First-principles data

r2SCAN+rVV10 with HSE06 band edges run on SrZnO2(001)/KDyS2(0001) (remark: 4f levels left out) finished: valence band offset of the film with respect to the substrate = -3.11 eV, conduction band offset of the film with respect to the substrate = -2.42 eV
r2SCAN+rVV10 shifted to the HSE06 gap run on SnSe (R3m) finished: calculated absorption threshold measured from the band-gap energy = 0.01 eV, direct-transition absorption onset at α = 10 × 10⁴ cm⁻¹ = 0.58 eV, coefficient of direct absorption for 589 nm light = 78 per μm, limiting efficiency of a 0.5-micrometre-thick solar cell based on the direct absorption spectrum = 1.2 %
r2SCAN meta-GGA run on Fe2In2O7 (Fd-3m, #227) finished: avg. spin mag. moment per Fe (own + induced) = 3.97 μ_B
r2SCAN meta-GGA run on LaY4Pd5 (P4/mmm, #123) finished: optical reflectivity R at 450 nm = 39 %, optical reflectivity R at 550 nm = 47 %, optical reflectivity R at 633 nm = 56 %, optical reflectivity R at 650 nm = 56 %
HSE06 hybrid DFT run on zinc blende ZnSe (F-43m, #216), V_{Se} defect finished: metastable (+/2+) double donor level above the valence band = 1.88 eV, metastable (+/2+) double donor level below the conduction band = 0.53 eV, metastable (0/+) donor level above the valence band = 0.93 eV, metastable (0/+) donor level below the conduction band = 1.49 eV
r2SCAN+rVV10 run on Tl2AgRuCl6 (C2/m, #12) finished: absolute local spin moment on Ru including SOC = 0.71 μ_B
r2SCAN meta-GGA run on MgHgZn2S4 (R3m), -1.2% biaxial strain in the (0001) plane finished: total energy per atom referenced to zero strain = 2.333 meV/atom, mean in-plane stress (negative in compression) = -1.444 GPa
r2SCAN meta-GGA run on La2Ir4InSi3 (P-4m2, #115), Mössbauer hyperfine parameters of 193Ir finished: mean isomer shift δ with respect to metallic iridium = 0.51 mm/s
HSE06 hybrid DFT run on Ti2(SO4)3 (P-1, #2) finished: calculated min. direct gap = 2.91 eV
r2SCAN meta-GGA run on KLa(CO3)2 (C2/c, #15) finished: average QTAIM atomic volume of K = 19.9 Å3, average QTAIM atomic volume of La = 18.4 Å3, average QTAIM atomic volume of C = 3.3 Å3, average QTAIM atomic volume of O = 16.5 Å3
r2SCAN meta-GGA run on CaCu3Rh4O12 (Im-3, #204) finished: ΔEf = -1.13 eV/atom
r2SCAN meta-GGA run on LiMgTi2TaC2O3 (R3m, #160) finished: ΔEf = -2.05 eV/atom
r2SCAN meta-GGA run on Ti3NbZn (C2/m, #12) finished: ρλ product along the least favorable axis = 30.2 ×10⁻¹⁶ Ω m²
r2SCAN+rVV10 run on C9H7I2Mo (P-1, #2) finished: elastic constant C11 = 18.6 GPa, elastic constant C12 = 6.5 GPa, elastic constant C13 = 9.4 GPa, elastic constant C22 = 20.2 GPa, elastic constant C23 = 7.5 GPa, elastic constant C33 = 19.8 GPa
r2SCAN meta-GGA run on Mo5NiRh6 (Immm, #71) finished: real part ε1 of the complex permittivity for 633 nm light = -10, imaginary permittivity ε″ at 633 nm = 45
r2SCAN meta-GGA run on PbHg4S5 (Imm2, #44) finished: conduction-band effective mass = 0.68 m0